Calculated properties

When MnCrGeF6 in Cc, monoclinic is calculated with r2SCAN+U, the CBM effective mass is 4.00 m0.